r2SCAN predicts that BaHo2O4 (Pnma) (at 600 K) has a lattice thermal conductivity (a) of 2.5 W/(m K), a lattice thermal conductivity (b) of 4.8 W/(m K) and a lattice thermal conductivity (c) of 2.2 W/(m K). r2SCAN+rVV10 predicts that BiSnTe2 (Cmcm) has an energy of formation of -0.16 eV/atom. r2SCAN gives CmCu2P2 (P-3m1) a unscreened plasma energy of free electrons of 4.61 eV, a lowest plasmon of 17.78 eV, a sunlight absorbed by an opaque piece of 54 %, a daylight through a 10 nm film of 37 %, a width of hyperbolic range of 0.00 eV and a mean interband ε2 from 800 to 2500 nm of 7.4. r2SCAN gives PdCu3Zn (C2/m) an electrons per atom (filled shells, Pd 4d) of 9.5, a band centre from the Fermi level (filled shells, Pd 4d) of -3.21 eV, an electrons per atom (filled shells, Cu 3d) of 9.8, a band centre from the Fermi level (filled shells, Cu 3d) of -2.80 eV, an electrons per atom (filled shells, Zn 3d) of 10 and a band centre from the Fermi level (filled shells, Zn 3d) of -7.52 eV. r2SCAN+U predicts that Ba2Mn(HPO4)2(H2PO4)2 (P21/c) has an electrons per atom (filled shells, P 3p) of 1.1, a band centre from the valence band top (filled shells, P 3p) of -6.26 eV, an electrons per atom (filled shells, O 2p) of 5.1 and a band centre from the valence band top (filled shells, O 2p) of -4.02 eV. mBEEF predicts that the (110) surface of HfTiMoPd (P4mm) (4.6 Å film) has a surface energy of 1.97 J/m2. r2SCAN predicts that KNaPrTaO5 (P4/nmm) has a hole mass (in the ab plane) of 1.3 m_e. r2SCAN gives ScHf4Ru5 (P4/mmm) a plasma frequency of 4.53 eV, a rms Fermi velocity of 7.62 ×10⁵ m/s, a resistivity times mean free path of 19.1 ×10⁻¹⁶ Ω m², a lowest plasma frequency of 4.09 eV, a highest plasma frequency of 4.73 eV and a resistivity times mean free path along best axis of 17.4 ×10⁻¹⁶ Ω m². PET-OMat-S (machine-learned potential) gives HfZr4VN6 (P3m1) (remark: not the ground state) a bulk modulus of 238 GPa. HSE06 gives V_{F} in La3Mo4O16F (P-1) (remark: further charges may be stable) a transition level above valence band (+1/0) of 4.13 eV and a transition level below conduction band (+1/0) of 0.96 eV. r2SCAN+rVV10 shifted to the HSE06 gap gives MgBeTe2 (I-42d) a refractive index at long wavelengths of 2.45, an electronic permittivity of 5.99, a refractive index at 589 nm of 2.59, a birefringence at long wavelengths of 0.019, a birefringence at 589 nm of 0.022 and a Abbe number of 14. PBEsol gives CsTlIn2Cl4 (P2/m) a shear modulus (Hill average) of 6.45 GPa, a Young's modulus (Hill average) of 17.55 GPa, a Poisson's ratio (Hill average) of 0.360, a longitudinal speed of sound in a polycrystal of 2.592 km/s and a transverse speed of sound in a polycrystal of 1.213 km/s.